Calculated properties

## triclinic SrCaCo(PO4)2 (No. 2)
r2SCAN+U results
magnetic moment: 0.00 μB per formula unit

## tetragonal Ca2NiWO6 (No. 87)
r²SCAN results
remark: another spin order may be lower
net magnetic moment: 2.0 μB per formula unit

## cubic HgAl2O4 (No. 227)
HSE results
magnetic moment: 0.00 μB/formula unit

## monoclinic Pt2Bi3Sb (No. 4)
vdW-DF-cx results
total magnetic moment: 0.00 μB/formula unit

## cubic CoNb (No. 221)
HSE results
total spin moment: 1.88 μB per formula unit

## GeH4 (I-43m)
r2SCAN+rVV10 results
net moment per formula unit: 0.00 μB

## tetragonal Ba2SrMnS5O (No. 107)
HSE results
remark: another spin order may be lower
total magnetic moment: 1.03 μB per formula unit

## hexagonal In2W2N3 (No. 187)
r2SCAN+rVV10 results
M_tot per f.u.: 0.00 μB

## RuIr4Ni5 (P3m1)
HSE results
remark: another spin order may be lower
magnetic moment: 5.27 μB per formula unit

## CoPdNi (P3m1)
GGA-PBE results
remark: another spin order may be lower
magnetic moment per formula unit: 2.80 μB

## cubic Fe3Pd (No. 223)
r²SCAN results
magnetic moment per formula unit: 9.15 μB

## hexagonal Sr6CoRh3 (No. 193)
r²SCAN results
magnetic moment: 0.00 μB/formula unit

## FeNi6Ga (P4/mmm)
r²SCAN results
net moment per formula unit: 6.42 μB

## CsRbCl2 (Pmma)
r2SCAN+rVV10 results
magnetic moment: 0.00 μB/formula unit

## monoclinic La2CrO2I4 (No. 11)
r2SCAN+U results
total magnetic moment per formula unit: 0.00 μB

## Ca2CrSbO6 (P21/c)
HSE12s results
total spin moment: 3.0 μB per formula unit

## orthorhombic Fe4PtPdNi2 (No. 65)
r2SCAN+rVV10 results
remark: another spin order may be lower
net magnetic moment: 14.15 μB/formula unit

## rhombohedral Cs2AgCrCl6 (No. 166)
r²SCAN results
magnetic moment: 0.00 μB/formula unit

## antiperovskite tetramanganese nitride (No. 221)
r²SCAN results
total magnetic moment per formula unit: 5.81 μB

## monoclinic CaCo6O12 (No. 15)
r2SCAN+U results
net moment: 0.00 μB/formula unit

## tetragonal Ag2CdO4 (No. 141)
r²SCAN results
net moment: 0.00 μB/formula unit

## tetragonal PaRuSbAs (No. 129)
GGA-PBE results
total magnetic moment: 0.00 μB per formula unit

## MnFeRh2 (P4/mmm)
PW91 results
magnetic moment per formula unit: 0.00 μB

## hexagonal BaIr3B2 (No. 191)
r²SCAN results
net moment per formula unit: 0.00 μB